Computed values

hexagonal ErMn6Sn6 [P6/mmm] by r2SCAN => Mn-site m_spin magnitude (incl. SOC, excl. 4f moments) 3.58 Bohr magnetons, net non-4f spin moment including spin–orbit interaction 0.07 μB per formula unit